According to HSE06+D3, triclinic C₅H₄N₂O₃S₂ (space group P1̄, #2) has a maximum first-shell bond length around nitrogen of 1.024 angstrom.
At the r²SCAN level, InGa3Al2N6 (space group C222) (-3% biaxial strain in the (001) plane) shows a maximum first-shell bond length around nitrogen of 2.099 angstrom and an out-of-plane strain normal to (001) of 3.179 %.